At the r2SCAN level, Ir2AuSi4 in R-3m shows a hull distance of 130 meV per atom, an atomization energy per atom of 5.57 eV atom⁻¹, a total DOS at the Fermi energy of 0.34 per eV per atom, a Sommerfeld constant without mass enhancement of 5.60 mJ/(mol K²), a theoretical density of 10.25 g/cc and a formation enthalpy with spin-orbit coupling of -0.378 eV atom⁻¹.
According to r2SCAN, the nickel rhodium silicide NiRhSi in P4/nmm has a hull distance of 37 meV per atom, an atomization energy per atom of 5.61 eV atom⁻¹, a total DOS at the Fermi energy of 0.65 per eV per atom, a Sommerfeld constant without mass enhancement of 4.62 mJ/(mol K²) and a theoretical density of 8.71 g/cc.
According to r²SCAN+rVV10, the rubidium cobalt chromium telluride RbCoCrTe3 in P21/m has a hull distance of 40 meV per atom, an atomization energy per atom of 3.38 eV atom⁻¹, a total DOS at the Fermi energy of 0.27 per eV per atom, a Sommerfeld constant without mass enhancement of 3.84 mJ/(mol K²), a theoretical density of 5.47 g/cc and a formation enthalpy with spin-orbit coupling of -0.533 eV atom⁻¹.
At the r2SCAN level, antiperovskite AlY3C shows a hull distance of 0.0 meV per atom, an atomization energy per atom of 5.25 eV atom⁻¹, a total DOS at the Fermi energy of 0.09 per eV per atom, a Sommerfeld constant without mass enhancement of 1.10 mJ/(mol K²) and a theoretical density of 4.35 g/cc.
At the r2SCAN level, the Sr-Zn compound SrZn3 in Pnma shows a hull distance of 29 meV per atom, an atomization energy per atom of 1.78 eV atom⁻¹, a total DOS at the Fermi energy of 0.49 per eV per atom, a Sommerfeld constant without mass enhancement of 4.64 mJ/(mol K²) and a theoretical density of 5.39 g/cc.
According to r2SCAN, Np2AmO6 in P-3m1 has a hull distance of 4 meV per atom, an atomization energy per atom of 6.63 eV atom⁻¹, a total DOS at the Fermi energy of 0.82 per eV per atom, a Sommerfeld constant without mass enhancement of 17.37 mJ/(mol K²), a theoretical density of 11.39 g/cc and a formation enthalpy with spin-orbit coupling of -3.550 eV atom⁻¹.
At the r2SCAN level, the La-Ni-Zn compound LaNi2Zn4 in P42/mnm shows a hull distance of 8 meV per atom, an atomization energy per atom of 3.08 eV atom⁻¹, a total DOS at the Fermi energy of 0.45 per eV per atom, a Sommerfeld constant without mass enhancement of 7.42 mJ/(mol K²) and a theoretical density of 7.82 g/cc.
At the r2SCAN level, the Hf-Zn compound HfZn8 in I4/mmm shows a hull distance of 76 meV per atom, an atomization energy per atom of 2.09 eV atom⁻¹, a total DOS at the Fermi energy of 0.30 per eV per atom, a Sommerfeld constant without mass enhancement of 6.48 mJ/(mol K²), a theoretical density of 8.65 g/cc and a formation enthalpy with spin-orbit coupling of -0.075 eV atom⁻¹.
According to r2SCAN, HfAu2Zn8 in Immm has a hull distance of 76 meV per atom, an atomization energy per atom of 2.41 eV atom⁻¹, a total DOS at the Fermi energy of 0.26 per eV per atom, a Sommerfeld constant without mass enhancement of 6.7 mJ/(mol K²), a theoretical density of 10.35 g/cc and a formation enthalpy with spin-orbit coupling of -0.150 eV atom⁻¹.
At the r2SCAN level, the Y-Rh-Ga compound Y2Rh4Ga5 in Fmmm shows a hull distance of 93 meV per atom, an atomization energy per atom of 4.79 eV atom⁻¹, a total DOS at the Fermi energy of 0.54 per eV per atom, a Sommerfeld constant without mass enhancement of 14.1 mJ/(mol K²) and a theoretical density of 7.96 g/cc.
At the r2SCAN level, the Sr-Mg-Ag-In compound SrMgAg2In2 in P-3m1 shows a hull distance of 64 meV per atom, an atomization energy per atom of 2.67 eV atom⁻¹, a total DOS at the Fermi energy of 0.40 per eV per atom, a Sommerfeld constant without mass enhancement of 5.64 mJ/(mol K²) and a theoretical density of 6.18 g/cc.
At the r2SCAN level, the magnesium indium nitride Mg6In2N in P4/mmm shows a hull distance of 36 meV per atom, an atomization energy per atom of 2.52 eV atom⁻¹, a total DOS at the Fermi energy of 0.29 per eV per atom, a Sommerfeld constant without mass enhancement of 6.30 mJ/(mol K²) and a theoretical density of 3.78 g/cc.